First-principles data

Hf3VZn8 (R3m, No. 160) was studied in r2SCAN with spin–orbit coupling, where its spin magnetization equals 0.08 T. CaNiAs (P6_3/mmc, No. 194) was studied in r2SCAN with spin–orbit coupling, where its spin magnetization equals 0.08 T. Within r2SCAN with spin–orbit coupling, V2Ru5SiB2 (P4/mbm, No. 127) is found to have a spin magnetization of 0.09 T. ScFe6Ga6 (Immm, No. 71) was studied in r2SCAN with spin–orbit coupling, where its spin magnetization equals 0.84 T. Fe6B2P (Immm, No. 71) was studied in r2SCAN with spin–orbit coupling, where its spin magnetization equals 1.77 T. Within r2SCAN with spin–orbit coupling, TaFeNiRh (Pmmm, No. 47) is found to have a spin magnetization of 0.41 T. FeNi12In3 (P4/mmm, No. 123) was studied in r2SCAN with spin–orbit coupling, where its spin magnetization equals 0.50 T. Within r2SCAN with spin–orbit coupling, ZnCr2Te4 (Fd-3m, No. 227) is found to have a spin magnetization of 0.38 T.